{"compound": "Bi2NiRbCs", "space_group": "No. 63", "method": "DFT-HSE06", "remark": "doubtful: it includes the strain energy of another functional's geometry", "Cs2NiBi2–Rb2NiBi2 mixing energy (Cmcm endmembers as reference) [meV/atom]": -15.57}